Simulation summary

- Co1 In1 Sc1 Ti1 in P4mm: PBEsol+DMFT largest lasting moment of a d shell in the paramagnet 0.304 μB, largest instantaneous moment of a d shell 1.637 μB, mass enhancement of the quasiparticles 1.265
- Ag4 Co3 Cu1 in P2/m, (001)-plane biaxial strain: +1.5%: PBEsol+DMFT largest lasting moment of a d shell in the paramagnet 1.582 μB, largest instantaneous moment of a d shell 1.834 μB
- WMnIrRh in I-4m2: PBEsol+DMFT (remark: not the ground state) largest lasting moment of a d shell in the paramagnet 3.065 μB, largest instantaneous moment of a d shell 3.358 μB
- La5 Nb2 O12 in C2/m, uniaxial [100] strain of +2.25%: PBEsol+DMFT largest lasting moment of a d shell in the paramagnet 0.190 μB, largest instantaneous moment of a d shell 1.414 μB, mass enhancement of the quasiparticles 1.291
- Li3 Ni1 O2 in P4<sub>2</sub>/mnm: PBEsol+DMFT largest lasting moment of a d shell in the paramagnet 1.029 μB, largest instantaneous moment of a d shell 1.171 μB
- Co1 Hf1 Ni1 Zr1 in F-43m: PBEsol+DMFT largest lasting moment of a d shell in the paramagnet 0.371 μB, largest instantaneous moment of a d shell 1.496 μB, mass enhancement of the quasiparticles 1.333
- Ni1 Pt3 in P4/mmm, uniaxial [001] strain of -0.8%: PBEsol+DMFT largest lasting moment of a d shell in the paramagnet 0.330 μB, largest instantaneous moment of a d shell 1.061 μB, mass enhancement of the quasiparticles 1.297
- BaEr2NiO5 in Immm, (100) surface, 3.7 Å film: PBEsol+DMFT largest lasting moment of a d shell in the paramagnet 1.865 μB, largest instantaneous moment of a d shell 1.909 μB
- MoW3Se7Te in P3m1: PBEsol+DMFT largest lasting moment of a d shell in the paramagnet 0.000 μB, largest instantaneous moment of a d shell 1.764 μB
- Ba2 Fe1 O6 Ru1 in Fm-3m: PBEsol+DMFT largest lasting moment of a d shell in the paramagnet 4.643 μB, largest instantaneous moment of a d shell 4.678 μB
- C2 In1 Sb1 V4 in P-6m2: PBEsol+DMFT largest lasting moment of a d shell in the paramagnet 0.245 μB, largest instantaneous moment of a d shell 1.820 μB
- Ga2 Pt1 Rh3 in P2/m, neutral gallium on the platinum site, 24 atoms per supercell: PBEsol+DMFT largest lasting moment of a d shell in the paramagnet 0.088 μB, largest instantaneous moment of a d shell 1.213 μB
- Co2 Ga2 Y1 in I4/mmm: PBEsol+DMFT largest lasting moment of a d shell in the paramagnet 0.151 μB, largest instantaneous moment of a d shell 1.436 μB, mass enhancement of the quasiparticles 1.312
- Al1 Co1 Ru1 in Cmcm, (001)-plane biaxial strain: +1.6%: PBEsol+DMFT largest lasting moment of a d shell in the paramagnet 1.258 μB, largest instantaneous moment of a d shell 1.764 μB, mass enhancement of the quasiparticles 2.881
- Co1 Ni3 Pt4 in C2/m: PBEsol+DMFT largest lasting moment of a d shell in the paramagnet 1.319 μB, largest instantaneous moment of a d shell 1.812 μB, mass enhancement of the quasiparticles 1.976
- Ga1 Li1 Pt1 Ti1 in F-43m, at the lattice parameters of LiZrPtGa: PBEsol+DMFT largest lasting moment of a d shell in the paramagnet 0.000 μB, largest instantaneous moment of a d shell 1.628 μB
- Pt5 V1 in Cmmm, at the lattice parameters of TiPt<sub>5</sub>: PBEsol+DMFT largest lasting moment of a d shell in the paramagnet 0.816 μB, largest instantaneous moment of a d shell 2.019 μB, mass enhancement of the quasiparticles 1.326
- Bi1 Fe2 O8 Sb1 in Immm, uniaxial [100] strain of +2.4%: PBEsol+DMFT largest lasting moment of a d shell in the paramagnet 4.704 μB, largest instantaneous moment of a d shell 4.732 μB
- Co2 Mn1 in Fd-3m, at the lattice parameters of TiCo<sub>2</sub>: PBEsol+DMFT largest lasting moment of a d shell in the paramagnet 3.646 μB, largest instantaneous moment of a d shell 3.788 μB
- Fe4 Ni1 Pt5 in P4/mmm: PBEsol+DMFT largest lasting moment of a d shell in the paramagnet 2.663 μB, largest instantaneous moment of a d shell 2.871 μB
- Cu1 Mn2 Rh5 in I4/mmm: PBEsol+DMFT (remark: not the ground state) largest lasting moment of a d shell in the paramagnet 3.309 μB, largest instantaneous moment of a d shell 3.552 μB
- Ag1 Pd1 Sc2 in P4/mmm: PBEsol+DMFT largest lasting moment of a d shell in the paramagnet 0.017 μB, largest instantaneous moment of a d shell 0.746 μB, mass enhancement of the quasiparticles 1.003
- Ta1 Ti1 W2 in Pmmm: PBEsol+DMFT largest lasting moment of a d shell in the paramagnet 0.193 μB, largest instantaneous moment of a d shell 1.606 μB, mass enhancement of the quasiparticles 1.074
- Co4 Rh1(10-11) surface in R-3m, 8.8 Å thick: PBEsol+DMFT largest lasting moment of a d shell in the paramagnet 1.374 μB, largest instantaneous moment of a d shell 1.816 μB, mass enhancement of the quasiparticles 2.617
- Ag3 Te4 V1 in P-43m: PBEsol+DMFT largest lasting moment of a d shell in the paramagnet 0.163 μB, largest instantaneous moment of a d shell 1.826 μB
- CoPdNi2 in P4/mmm: PBEsol+DMFT largest lasting moment of a d shell in the paramagnet 1.710 μB, largest instantaneous moment of a d shell 1.917 μB
- V2TiSi2C5 in P3m1, +1% biaxial strain in the (0001) plane: PBEsol+DMFT largest lasting moment of a d shell in the paramagnet 0.250 μB, largest instantaneous moment of a d shell 1.696 μB, mass enhancement of the quasiparticles 1.194
- TiO (titanium monoxide) in F-43m: PBEsol+DMFT largest lasting moment of a d shell in the paramagnet 0.350 μB, largest instantaneous moment of a d shell 1.517 μB, mass enhancement of the quasiparticles 1.418
- ScSbRu2O6 in C2/m: PBEsol+DMFT largest lasting moment of a d shell in the paramagnet 0.370 μB, largest instantaneous moment of a d shell 1.491 μB, mass enhancement of the quasiparticles 1.419
- cadmium silicon phosphide chalcopyrite, molybdenum replacing cadmium, 1 in every 10 substituted: PBEsol+DMFT largest lasting moment of a d shell in the paramagnet 0.014 μB, largest instantaneous moment of a d shell 1.527 μB
- Co7 Mo1 in P-6m2: PBEsol+DMFT largest lasting moment of a d shell in the paramagnet 0.657 μB, largest instantaneous moment of a d shell 1.763 μB, mass enhancement of the quasiparticles 1.754
- RhAs2 in P21/c: PBEsol+DMFT largest lasting moment of a d shell in the paramagnet 0.000 μB, largest instantaneous moment of a d shell 1.196 μB